DFT results

tetragonal Sr5In3 (space group I4/mcm) by r²SCAN → energy above hull 9 meV/atom, cohesive energy 2.48 eV/atom, states at Fermi level 0.72 per eV per atom, unenhanced Sommerfeld coefficient 13.60 mJ/(mol K²), density 4.09 g/cm³
cubic LaScAgAl (space group F-43m) by r²SCAN → energy above hull 98 meV/atom, cohesive energy 3.88 eV/atom, states at Fermi level 0.81 per eV per atom, unenhanced Sommerfeld coefficient 7.64 mJ/(mol K²), density 5.46 g/cm³
CaFeCoC2 (space group I-4m2) by r²SCAN → energy above hull 213 meV/atom, cohesive energy 5.35 eV/atom, states at Fermi level 0.40 per eV per atom, unenhanced Sommerfeld coefficient 4.75 mJ/(mol K²), density 5.17 g/cm³
tetragonal Cr3NiPt12 (space group P4/mmm) by r²SCAN → energy above hull 2 meV/atom, cohesive energy 5.48 eV/atom, states at Fermi level 1.23 per eV per atom, unenhanced Sommerfeld coefficient 46.2 mJ/(mol K²), density 18.02 g/cm³, formation energy with spin-orbit coupling -0.263 eV/atom
hexagonal Y2Pt3Cu (space group P63/mmc) by r²SCAN → energy above hull 24 meV/atom, cohesive energy 5.90 eV/atom, states at Fermi level 0.39 per eV per atom, unenhanced Sommerfeld coefficient 5.52 mJ/(mol K²), density 12.66 g/cm³, formation energy with spin-orbit coupling -1.021 eV/atom
MoFeCoNi (space group I-4m2) by r²SCAN → energy above hull 205 meV/atom, cohesive energy 4.84 eV/atom, states at Fermi level 0.69 per eV per atom, unenhanced Sommerfeld coefficient 6.52 mJ/(mol K²), density 9.39 g/cm³
La4CoPd (space group C2/c) by r²SCAN → energy above hull 51 meV/atom, cohesive energy 4.36 eV/atom, states at Fermi level 0.88 per eV per atom, unenhanced Sommerfeld coefficient 12.36 mJ/(mol K²), density 6.97 g/cm³
cubic ScZr6N8 (space group Fm-3m) by r²SCAN → energy above hull 28 meV/atom, cohesive energy 7.00 eV/atom, states at Fermi level 0.16 per eV per atom, unenhanced Sommerfeld coefficient 5.5 mJ/(mol K²), density 6.25 g/cm³
trigonal LiYCu2As2 (space group P-3m1) by r²SCAN → energy above hull 4 meV/atom, cohesive energy 4.02 eV/atom, states at Fermi level 0.05 per eV per atom, unenhanced Sommerfeld coefficient 0.72 mJ/(mol K²), density 6.29 g/cm³
tetragonal YZn2Sn (space group P4/mmm) by r²SCAN → energy above hull 125 meV/atom, cohesive energy 2.99 eV/atom, states at Fermi level 0.28 per eV per atom, unenhanced Sommerfeld coefficient 2.60 mJ/(mol K²), density 6.86 g/cm³, formation energy with spin-orbit coupling -0.410 eV/atom
orthorhombic Co5Al3 (space group Cmmm) by r²SCAN → energy above hull 26 meV/atom, cohesive energy 4.68 eV/atom, states at Fermi level 0.21 per eV per atom, unenhanced Sommerfeld coefficient 3.92 mJ/(mol K²), density 6.83 g/cm³
Ca3Ni4Sn4 (space group I-43m) by r²SCAN → energy above hull 16 meV/atom, cohesive energy 3.90 eV/atom, states at Fermi level 0.61 per eV per atom, unenhanced Sommerfeld coefficient 15.8 mJ/(mol K²), density 5.99 g/cm³, formation energy with spin-orbit coupling -0.458 eV/atom
cubic MgZn7 (space group Fm-3m) by r²SCAN → energy above hull 93 meV/atom, cohesive energy 1.48 eV/atom, states at Fermi level 0.29 per eV per atom, unenhanced Sommerfeld coefficient 5.52 mJ/(mol K²), density 6.65 g/cm³
tetragonal LaVSi (space group P4/nmm) by r²SCAN → energy above hull 124 meV/atom, cohesive energy 4.92 eV/atom, states at Fermi level 0.63 per eV per atom, unenhanced Sommerfeld coefficient 4.47 mJ/(mol K²), density 5.53 g/cm³
rhombohedral Ba7Nb6O21 (space group R-3m) by r²SCAN → energy above hull 0.0 meV/atom, cohesive energy 6.49 eV/atom, states at Fermi level 0.12 per eV per atom, unenhanced Sommerfeld coefficient 9.9 mJ/(mol K²), density 6.37 g/cm³
tetragonal SrPa4O10 (space group I4/mmm) by r²SCAN → energy above hull 29 meV/atom, cohesive energy 7.55 eV/atom, states at Fermi level 0.34 per eV per atom, unenhanced Sommerfeld coefficient 11.9 mJ/(mol K²), density 9.46 g/cm³, formation energy with spin-orbit coupling -3.859 eV/atom
monoclinic Ba2Mg9In3 (space group C2/c) by r²SCAN → energy above hull 4 meV/atom, cohesive energy 2.15 eV/atom, states at Fermi level 0.32 per eV per atom, unenhanced Sommerfeld coefficient 10.8 mJ/(mol K²), density 3.76 g/cm³
Hf5FeSn3 (space group P63/mcm) by r²SCAN → energy above hull 34 meV/atom, cohesive energy 5.51 eV/atom, states at Fermi level 0.57 per eV per atom, unenhanced Sommerfeld coefficient 12.06 mJ/(mol K²), density 11.78 g/cm³, formation energy with spin-orbit coupling -0.373 eV/atom
cubic PaFe3B (space group Pm-3m) by r²SCAN → energy above hull 127 meV/atom, cohesive energy 5.40 eV/atom, states at Fermi level 0.28 per eV per atom, unenhanced Sommerfeld coefficient 3.30 mJ/(mol K²), density 11.03 g/cm³, formation energy with spin-orbit coupling -0.116 eV/atom
HfRuB4 (space group Cmmm) by r²SCAN → energy above hull 79 meV/atom, cohesive energy 6.85 eV/atom, states at Fermi level 0.23 per eV per atom, unenhanced Sommerfeld coefficient 3.30 mJ/(mol K²), density 9.52 g/cm³, formation energy with spin-orbit coupling -0.609 eV/atom
monoclinic PdAuGe2 (space group P21/m) by r²SCAN → energy above hull 121 meV/atom, cohesive energy 3.91 eV/atom, states at Fermi level 0.29 per eV per atom, unenhanced Sommerfeld coefficient 2.72 mJ/(mol K²), density 10.64 g/cm³, formation energy with spin-orbit coupling -0.090 eV/atom
tetragonal SrTiIr (space group P4/nmm) by r²SCAN → energy above hull 61 meV/atom, cohesive energy 5.11 eV/atom, states at Fermi level 1.10 per eV per atom, unenhanced Sommerfeld coefficient 7.80 mJ/(mol K²), density 7.02 g/cm³, formation energy with spin-orbit coupling -0.575 eV/atom
orthorhombic LuNi5Sn (space group Pnma) by r²SCAN → energy above hull 0.0 meV/atom, cohesive energy 4.74 eV/atom, states at Fermi level 0.81 per eV per atom, unenhanced Sommerfeld coefficient 13.44 mJ/(mol K²), density 10.18 g/cm³, formation energy with spin-orbit coupling -0.332 eV/atom
orthorhombic ZrPdPt4 (space group Cmcm) by r²SCAN → energy above hull 11 meV/atom, cohesive energy 6.18 eV/atom, states at Fermi level 0.57 per eV per atom, unenhanced Sommerfeld coefficient 8.10 mJ/(mol K²), density 17.01 g/cm³, formation energy with spin-orbit coupling -0.730 eV/atom
In4As3Te (space group I-42m) by r2SCAN+rVV10 → energy above hull 109 meV/atom, cohesive energy 3.06 eV/atom, states at Fermi level 0.30 per eV per atom, unenhanced Sommerfeld coefficient 5.68 mJ/(mol K²), density 5.43 g/cm³, formation energy with spin-orbit coupling -0.270 eV/atom
monoclinic La3RhSi3 (space group C2/m) by r²SCAN → energy above hull 55 meV/atom, cohesive energy 5.32 eV/atom, states at Fermi level 0.68 per eV per atom, unenhanced Sommerfeld coefficient 11.27 mJ/(mol K²), density 6.01 g/cm³
monoclinic Ag5PdSe5 (space group C2/m) by r²SCAN → energy above hull 65 meV/atom, cohesive energy 2.94 eV/atom, states at Fermi level 0.35 per eV per atom, unenhanced Sommerfeld coefficient 9.1 mJ/(mol K²), density 7.41 g/cm³
LiYPtGe2 (space group I-4m2) by r²SCAN → energy above hull 0.0 meV/atom, cohesive energy 4.71 eV/atom, states at Fermi level 0.29 per eV per atom, unenhanced Sommerfeld coefficient 3.45 mJ/(mol K²), density 8.21 g/cm³, formation energy with spin-orbit coupling -0.877 eV/atom
Y4RuAu (space group C2/c) by r²SCAN → energy above hull 18 meV/atom, cohesive energy 4.87 eV/atom, states at Fermi level 0.87 per eV per atom, unenhanced Sommerfeld coefficient 12.30 mJ/(mol K²), density 6.92 g/cm³, formation energy with spin-orbit coupling -0.520 eV/atom
Sr8IrAg2 (space group C2/m) by r2SCAN+rVV10 → energy above hull 72 meV/atom, cohesive energy 2.79 eV/atom, states at Fermi level 0.57 per eV per atom, unenhanced Sommerfeld coefficient 14.6 mJ/(mol K²), density 3.87 g/cm³, formation energy with spin-orbit coupling -0.092 eV/atom
rhombohedral Ba12Ga7O (space group R-3) by r²SCAN → energy above hull 76 meV/atom, cohesive energy 2.91 eV/atom, states at Fermi level 0.35 per eV per atom, unenhanced Sommerfeld coefficient 16.6 mJ/(mol K²), density 4.57 g/cm³
monoclinic Y4GePSe2 (space group P2/m) by r²SCAN → energy above hull 0.0 meV/atom, cohesive energy 5.45 eV/atom, states at Fermi level 0.22 per eV per atom, unenhanced Sommerfeld coefficient 4.16 mJ/(mol K²), density 5.28 g/cm³